| Crystal | Symmetry | Method | Result |
|---|---|---|---|
| Zn2AlTaO6 | Fm-3m | DFT (PBEsol) | cell volume (Z = 4) 432.7 Å³ |
| LaYO2 | R-3m | DFT (PBEsol) | cell volume (hexagonal axes) 224.5 Å³; number of formula units Z 3 |
| CoAu2Cu | C2/m | CHGNet 0.3.0 (machine-learned potential) | cell volume 120.9 Å³; number of atoms in the cell 8; volume per atom 15.11 Å³ |
| MoAu2 | Cmcm | N12 | cell volume (12 atoms) 198.7 Å³; volume per atom 16.56 Å³ |
| Zn2MnN3 | Cmc21 | r2SCAN meta-GGA | cell volume 268.3 Å³; number of atoms in the cell 24 |
| PbHg2MgTe2S2 | C2 | PET-MAD-S 1.6 (machine-learned potential) | cell volume 500.1 Å³; number of atoms in the cell 16 |
| NbF4 | I4/mmm | optB86b-vdW | cell volume 133.8 Å³; number of atoms in the cell 10 |
| G-phase Ti6Ni7Al16 | - | r2SCAN meta-GGA | cell volume 1616 Å³; number of formula units Z 4; volume per atom 13.93 Å³ |
| Ir2PtAl2Co | I4/mmm | PET-OMat-S (machine-learned potential) | cell volume (24 atoms) 330.7 Å³ |
| W3Li2 | I4/mmm | BEEF-vdW | cell volume 157.2 Å³; number of formula units Z 2 |
| Pt2PdNiSi4 | Pm | DFT (PBE) | cell volume 116.1 Å³; number of atoms in the cell 8; volume per atom 14.52 Å³ |
| CsBiIn2Br6 | R3 | AM05 | cell volume (hexagonal axes) 1270 Å³; number of atoms in the cell 30; volume per atom 42.34 Å³ |
| Ag2CuMg | Pmm2 | DFT-LDA | cell volume 60.81 Å³; number of formula units Z 1; volume per atom 15.20 Å³ |
| MoCu2Al | F-43m | DFT (PBE) | cell volume 220.8 Å³; number of atoms in the cell 16 |
| Pd7InS2 | I4/mmm | r2SCAN meta-GGA | cell volume (Z = 2) 318.4 Å³ |
| Ta2TiC3 | Immm | SevenNet-0 (machine-learned potential) | cell volume (12 atoms) 130.8 Å³ |
| FrTlS | Pnma | r2SCAN+rVV10 | cell volume (Z = 4) 436.1 Å³ |
| Mg3ScS4 | Cmmm | vdW-DF-C09 | cell volume 282.4 Å³; number of formula units Z 2 |
| RbMnH3 | R-3m | r2SCAN+rVV10 | cell volume (hexagonal axes) 417.0 Å³; number of formula units Z 6 |
| NbW | Fd-3m | rSCAN | cell volume (Z = 8) 267.6 Å³; volume per atom 16.73 Å³ |
| InB6P7 | Imm2 | MACE-MPA-0 (machine-learned potential) | cell volume (Z = 2) 367.6 Å³ |
| Nd2O2Se | P-3m1 | r2SCAN meta-GGA | cell volume 97.85 Å³; number of atoms in the cell 5 |
| Cd2GeSiBi4 | I-4 | SOGGA | cell volume 530.9 Å³; number of atoms in the cell 16 |
| MoWPt4 | C2/m | EAM (force field) | cell volume (12 atoms) 188.9 Å³ |
| Hf3Zr3GaSb2 | P-62m | DFT (PBEsol) | cell volume (Z = 1) 188.4 Å³ |
| CuSbTe | Pmn21 | HSE06 hybrid DFT | cell volume (6 atoms) 145.7 Å³ |
| zircon-type BiVO4 | - | PET-OMat-S+D3(BJ) (machine-learned potential) | cell volume (24 atoms) 349.5 Å³; volume per atom 14.56 Å³ |
| In5GaP5As | P3m1 | DFT (PBEsol) | cell volume 299.4 Å³; number of atoms in the cell 12 |
| Sc3AlN4 | R-3m | MACE-MPA-0 (machine-learned potential) | cell volume (hexagonal axes) 257.9 Å³; number of atoms in the cell 24 |
| KBa7Fe2Ti3Nb3O24 | R3m | r2SCAN+U | cell volume (hexagonal axes, 120 atoms) 1580 Å³; volume per atom 13.17 Å³ |
| IOF3 | Cm | r2SCAN+rVV10 | cell volume (10 atoms) 149.3 Å³; volume per atom 14.93 Å³ |
| Ge2As2O | Cmc21 | DFT (PBEsol) | cell volume 419.1 Å³; number of formula units Z 4 |